At the r2SCAN with spin-orbit coupling level, orthorhombic RaSr2PbTe4 (Cmmm) (temperature: 600, doping: 21) shows a conductivity mass with 10²¹ electrons per cm³ at 600 K of 0.78 mₑ, a peak power factor with electrons at 600 K for 10 fs of 17.6 μW/(cm K²), a peak power factor with electrons at 600 K for 10 fs along the best axis of 36.5 μW/(cm K²), a conductivity mass with 10²¹ holes per cm³ at 600 K of 1.64 mₑ, a peak power factor with holes at 600 K for 10 fs of 42.8 μW/(cm K²) and a peak power factor with holes at 600 K for 10 fs along the best axis of 46.4 μW/(cm K²).